{"formula": "tetragonal Pt4NiPd3Ge4", "sg": "I-42m, no. 121", "xc": "PET-OMat-S (machine-learned potential)", "unit cell volume (Z = 2) [Å³]": 369.8, "volume per atom [Å³]": 15.41}
{"formula": "NaLiMg2P2", "sg": "F-43m", "xc": "r²SCANh", "cell volume [Å³]": 1870, "number of formula units Z": 16}